Computed values

Bi1 Fr1 S2 (R-3m, #166) by r2SCAN+rVV10 => E above hull 0.0 meV per atom, volumetric mass density 6.67 g/cm3, SOC-corrected formation energy -0.805 eV per atom
Cl4 Cu1 Sc1 (C2/c, #15) by r2SCAN+rVV10 => E above hull 58 meV per atom, cohesive energy Ec 4.09 eV per atom, volumetric mass density 2.99 g/cm3
VMoO2 (Pc) by r2SCAN+U => E above hull 243 meV per atom, volumetric mass density 5.89 g/cm3
Ba1 O16 Ti8 (P-1, #2) by r2SCAN+U => E above hull 3 meV per atom, volumetric mass density 4.19 g/cm3
Br8 Na2 Pb3 (C2/m, #12) by r2SCAN+rVV10 => E above hull 49 meV per atom, cohesive energy Ec 3.04 eV per atom, volumetric mass density 4.97 g/cm3, SOC-corrected formation energy -1.170 eV per atom
Cl2 F2 Tl2 Zn1 (C2/m, #12) by r2SCAN+rVV10 => E above hull 36 meV per atom, cohesive energy Ec 3.32 eV per atom, volumetric mass density 6.51 g/cm3, SOC-corrected formation energy -1.728 eV per atom
C2H8N6NiS2 (P21/c, #14) by r2SCAN+rVV10 => E above hull 165 meV per atom, cohesive energy Ec 4.02 eV per atom, volumetric mass density 2.15 g/cm3
C11H8IN3O2 (P-1) by r2SCAN+rVV10 => E above hull 301 meV per atom, cohesive energy Ec 5.10 eV per atom, volumetric mass density 2.01 g/cm3, SOC-corrected formation energy -0.093 eV per atom
S4 Si1 Sr2 (Ama2, #40) by r2SCAN+rVV10 => E above hull 26 meV per atom, cohesive energy Ec 4.82 eV per atom, volumetric mass density 3.17 g/cm3 [lab value: S4 Si1 Sr2 (monoclinic, P21/m): density 3.18 g/cm³ (direct density measurement)]
Ba2 N8 Np3 Sr1 (R3m, #160) by r2SCAN => E above hull 79 meV per atom, cohesive energy Ec 5.27 eV per atom, volumetric mass density 7.43 g/cm3, SOC-corrected formation energy -1.233 eV per atom
magnesium hydride (Pbca, #61) by r2SCAN => E above hull 47 meV per atom, cohesive energy Ec 2.35 eV per atom, volumetric mass density 1.63 g/cm3 [lab value: MgH2 (P42/mnm): cohesive energy 658.3 kJ/mol (298.15 K, atomisation enthalpy at 298 K), density 1.45 g/cm³]
Au1 Cs1 H3 N1 (C2/c, #15) by r2SCAN => E above hull 12 meV per atom, cohesive energy Ec 3.00 eV per atom, volumetric mass density 5.33 g/cm3, SOC-corrected formation energy -0.336 eV per atom
Er1 K2 Te4 Tm1 (P2/m, #10) by r2SCAN+rVV10 (remark: 4f levels left out) => E above hull 0.0 meV per atom, volumetric mass density 5.62 g/cm3, SOC-corrected formation energy -1.619 eV per atom
Cl1 F4 Rb1 (C2/c, #15) by r2SCAN => E above hull 0.0 meV per atom, cohesive energy Ec 2.47 eV per atom, volumetric mass density 3.08 g/cm3
kambaldaite (NaNi4(CO3)3(OH)3·3H2O) by r2SCAN+U+rVV10 => E above hull 6 meV per atom, volumetric mass density 3.26 g/cm3 [lab value: density 3.18 g/cm³ (kambaldaite, measured specific gravity)]
K1 Lu1 Mn1 S3 (Cmcm, #63) by r2SCAN => E above hull 32 meV per atom, cohesive energy Ec 4.64 eV per atom, volumetric mass density 4.16 g/cm3
Co1 O10 P2 V2 (P21/c, #14) by r2SCAN+U => E above hull 0.0 meV per atom, volumetric mass density 3.75 g/cm3
Al2 Ba1 S6 Sn1 (C2/c, #15) by r2SCAN+rVV10 => E above hull 83 meV per atom, cohesive energy Ec 4.45 eV per atom, volumetric mass density 3.53 g/cm3, SOC-corrected formation energy -1.287 eV per atom
F6 La1 V1 (Fm-3m, #225) by r2SCAN+U => E above hull 93 meV per atom, volumetric mass density 3.23 g/cm3
Li1 O6 Ti3 (Cm, #8) by r2SCAN+U => E above hull 5 meV per atom, volumetric mass density 3.92 g/cm3
gamma-disodium tetraborate by r2SCAN => E above hull 0.0 meV per atom, cohesive energy Ec 6.13 eV per atom, volumetric mass density 2.54 g/cm3 [lab value: Na2B4O7 (phase not stated): density 2.4 g/cm³ (glassy solid)]
C15H9BrN6O8 (P-1, #2) by r2SCAN+rVV10 => E above hull 562 meV per atom, cohesive energy Ec 4.92 eV per atom, volumetric mass density 1.95 g/cm3
Ba1 Cr2 Cu1 O8 (P-1, #2) by r2SCAN => E above hull 36 meV per atom, cohesive energy Ec 4.95 eV per atom, volumetric mass density 4.50 g/cm3
LaTa3O9 (Pnma) by r2SCAN => E above hull 0.0 meV per atom, cohesive energy Ec 7.42 eV per atom, volumetric mass density 8.65 g/cm3, SOC-corrected formation energy -3.307 eV per atom